DFT results

formula	space group	case	theory	calculated minimum vertical band gap [eV]
TlTeS	P1	+2.25% biaxial strain in the (001) plane, other dimensions held	HSE	1.776